1. L12 CuAu3(100)/tetragonal CdZnTe2(001) [zincblende (100)] interface: r²SCAN+rVV10 with HSE06 band edges (remark: this method failed a lab check: a barrier's change between two metals on one substrate) electron barrier 0.705 eV, hole barrier 0.824 eV
2. PtRaSi in P2_13, #198: DFT-r2SCAN magnetic moment 0.00 μB/atom